Computed values

When AgIn2S3Cl [#166] is calculated with r²SCAN, the energy above hull is 0.0 meV/atom, the cohesive energy is 3.34 eV/atom and the density is 4.77 g/cm³.
When Dy2SnS5 [#55] (at 300 kelvin) is calculated with r²SCAN, the lattice thermal conductivity within one 100 nm grain (a) is 1.8 W/(m K), the lattice thermal conductivity within one 100 nm grain (b) is 2.3 W/(m K) and the lattice thermal conductivity within one 100 nm grain (c) is 3.3 W/(m K).